First-principles data

Calculations on Sc2CBr2 (P-3m1) with r2SCAN+rVV10 yield a mean electron mass of 0.62 electron masses.
Calculations on Li4TeO5 (I4/m) with r2SCAN yield a mean electron mass of 0.70 electron masses.